{"compound": "Mg-Ir-Au compound Mg4Ir2Au", "space_group": "I4/mmm", "method": "r²SCAN", "N(EF) [per eV per atom]": 0.28}
{"compound": "Ac2Au3Al4Sn", "space_group": "P-4m2", "method": "r²SCAN", "N(EF) [per eV per atom]": 0.34}
{"compound": "Ti2ZnN", "space_group": "Cmcm", "method": "r²SCAN", "N(EF) [per eV per atom]": 0.52}
{"compound": "Hf5TaC4", "space_group": "C2/m", "method": "r²SCAN", "N(EF) [per eV per atom]": 0.50}
{"compound": "Y-Ru-Ir compound Y4RuIr3", "space_group": "I4/mmm", "method": "r²SCAN", "N(EF) [per eV per atom]": 0.38}
{"compound": "MgGa8Al2", "space_group": "P-1", "method": "r²SCAN", "N(EF) [per eV per atom]": 0.35}
{"compound": "Tm-Pt-Sn compound TmPtSn", "space_group": "P-62m", "method": "r²SCAN", "N(EF) [per eV per atom]": 0.29}
{"compound": "Mg-Zr compound MgZr7", "space_group": "Fm-3m", "method": "r²SCAN", "N(EF) [per eV per atom]": 1.58}
{"compound": "Ti2NbAuC", "space_group": "P4/mmm", "method": "r²SCAN", "N(EF) [per eV per atom]": 0.77}
{"compound": "Ba3BiO9Te2", "space_group": "P-3m1", "method": "r²SCAN", "N(EF) [per eV per atom]": 0.10}
{"compound": "V-Fe-Ru compound V3FeRu2", "space_group": "P4/mmm", "method": "r²SCAN", "N(EF) [per eV per atom]": 1.03}
{"compound": "Pu-Pt-Sn compound Pu2Pt2Sn", "space_group": "P4/mbm", "method": "r²SCAN", "N(EF) [per eV per atom]": 1.18}